With PBEsol, we obtain for ordered Sn₀.₅Ge₀.₂₅Si₀.₂₅N (Pmc2₁, orthorhombic) a conventional cell volume of 210.6 Å³ and a number of atoms in the cell of 16.

Calculations on Re₃Pt₁₂Co (P4/mmm, tetragonal) with HSE06 (remark: doubtful) yield a conventional cell volume (Z = 1) of 239.5 Å³ and a volume per atom of 14.97 Å³.

With LDA, we obtain for BaBiF₆ (C2/m, monoclinic) a conventional cell volume (16 atoms) of 238.5 Å³.

Calculations on K₂ZnSn (Cmcm, orthorhombic) with r2SCAN yield a conventional cell volume of 567.2 Å³ and a number of formula units Z of 4.

Calculations on Ti₂Ni₂Ga (P4/mbm, tetragonal) with r2SCAN yield a conventional cell volume (10 atoms) of 136.5 Å³.

With r2SCAN, we obtain for CaRhAl₄Si₂ (P4/mmm, tetragonal) a conventional cell volume of 142.1 Å³ and a number of formula units Z of 1.

Calculations on Na₁₀O₃Br₄ (I4/mmm, tetragonal) with r2SCAN yield a conventional cell volume of 672.5 Å³ and a number of formula units Z of 2.

Calculations on AgAl (Pnma, orthorhombic) with r2SCAN yield a conventional cell volume (8 atoms) of 136.8 Å³ and a volume per atom of 17.09 Å³.